Computed values

[DFT-LDA] ZrWSe2Te2 [P-6m2]: volume of the conventional unit cell = 136.1 Å³, number of atoms in the cell = 6
[PBE+D3(BJ)] SrZrO2Br2 [P4mm]: unit cell volume (Z = 1) = 121.2 Å³
[rev-vdW-DF2] IrO2 [R-3m]: volume of the unit cell (hexagonal axes, Z = 3) = 107.9 Å³, volume per atom = 11.99 Å³
[r²SCAN] PrScOS2 [P4/nmm] (remark: doubtful: the cell isn't fully relaxed): conventional cell volume = 193.7 Å³, number of atoms in the cell = 10
[r²SCAN] SrCoSb2S5 [P2_1/c]: unit-cell volume = 1783 Å³, number of formula units Z = 8, volume per atom = 24.77 Å³
[GGA-PBE] ZrTa [P-3m1]: volume of the unit cell (Z = 2) = 82.51 Å³, volume per atom = 20.63 Å³
[GGA-PBEsol] Cs2CeBr6 [P-3m1]: unit-cell volume = 328.2 Å³, number of atoms in the cell = 9, volume per atom = 36.47 Å³
[r²SCAN] Tb2CTe [R-3m]: unit cell volume (hexagonal axes) = 271.3 Å³, number of formula units Z = 3, volume per atom = 22.61 Å³